Simulation summary

wurtzite ZnS (P63mc), +1% uniaxial strain along [0001], other dimensions held | DFT-PBEsol | softest optical mode frequency at q = 0 (negative if unstable): 69.96 cm⁻¹